Calculated properties

With OFR2, we obtain for chalcopyrite ZnGeP₂ (I4̄2d) a unit cell volume of 314.9 Å³ and a number of formula units Z of 4.
Calculations on Al (R3̄m) with DFT (LDA) yield a unit cell volume (hexagonal axes, 36 atoms) of 816.4 Å³.
With DFT (r2SCAN), we obtain for Li₂MgSiSe₄ (I4̄) a unit cell volume of 380.5 Å³ and a number of formula units Z of 2.
Calculations on TaWGe₂Si₂ (C2/m) with DFT-PBEsol yield a unit cell volume (12 atoms) of 175.3 Å³ and a volume per atom of 14.61 Å³.
Calculations on rock-salt BaS (Fm3̄m) with DFT-PBE yield a unit cell volume of 268.0 Å³, a number of formula units Z of 4 and a volume per atom of 33.50 Å³.
Calculations on CsCl-type TiCo with MS2 yield a unit cell volume (Z = 1) of 26.58 Å³ and a volume per atom of 13.29 Å³.
With DFT (r2SCAN), we obtain for Ba₃PdIn₂ (C2/c) a unit cell volume of 913.4 Å³ and a number of formula units Z of 4.
Calculations on MnFePtNi₅ (Immm) with DFT-PBEsol yield a unit cell volume of 365.1 Å³, a number of atoms in the cell of 32 and a volume per atom of 11.41 Å³.
With DFT-PBE, we obtain for Ta₃Nb₂Sb₄ (Cm) a unit cell volume (Z = 2) of 385.2 Å³ and a volume per atom of 21.40 Å³.
Calculations on ordered In₀.₇₅Ga₀.₂₅Te (P3m1) with r²SCAN+D3(BJ) yield a unit cell volume (8 atoms) of 276.3 Å³ and a volume per atom of 34.54 Å³.
With r²SCAN+U, we obtain for LiMnFeF₆ (P321) a unit cell volume of 302.1 Å³ and a number of atoms in the cell of 27.
With r²SCAN+SOC, we obtain for Ag2CdSiS3Te (Cm) a unit cell volume of 387.0 Å³, a number of atoms in the cell of 16 and a volume per atom of 24.19 Å³.
With DFT-PBE, we obtain for SrPbF₄ (P4/mmm) a unit cell volume of 104.1 Å³ and a number of formula units Z of 1.
With DFT-PBEsol, we obtain for ordered Cd₀.₂Mg₀.₄Zn₀.₄S₀.₄Te₀.₆ (Cm) a unit cell volume (20 atoms) of 538.9 Å³.
Calculations on Mn7PtN2 (P4/mmm) with DFT (r2SCAN) yield a unit cell volume of 126.3 Å³ and a number of atoms in the cell of 10.
With DFT (r2SCAN), we obtain for BaCa(BO₃)F (Cm) a unit cell volume (42 atoms) of 615.3 Å³.